Computed values

amorphous Ge30Se70 / r2SCAN+rVV10 (remark: a learned potential made the glass; its conductivities tend to be high) / Cahill-Pohl minimum thermal conductivity at 300 K: 0.24 W/(m K) / Cahill-Pohl minimum thermal conductivity at high temperature: 0.25 W/(m K) / longitudinal speed of sound: 2.11 km/s / transverse speed of sound: 1.16 km/s
amorphous Al0.74B0.26O1.5 / r2SCAN+rVV10 (remark: a learned potential made the glass) / Cahill-Pohl minimum thermal conductivity at 300 K: 1.4 W/(m K) / Cahill-Pohl minimum thermal conductivity at high temperature: 1.9 W/(m K) / longitudinal speed of sound: 7.85 km/s / transverse speed of sound: 4.41 km/s